DFT results

Calculations on thortveitite-type V2Cd2O7 with r²SCAN shifted to the HSE06 gap yield a long-wavelength refractive index of 2.07, a high-frequency dielectric constant of 4.27, a real part of the complex refractive index at 589 nm of 2.14, a long-wavelength birefringence of 0.096, a Δn(589 nm) of 0.100 and a reciprocal dispersive power of 20.
Calculations on LaCrOS2 (space group Pnma) with r²SCAN yield a depth of the opposite-spin VBM below the overall VBM of 0.07 eV and an opposite-spin CBM relative to the overall CBM of 0.09 eV.